First-principles data

1. Ca₂Y intermetallic (space group P-3m1): DFT-r2SCAN permittivity at 633 nm (ε1) -6.2, permittivity at 633 nm (ε2) 8.2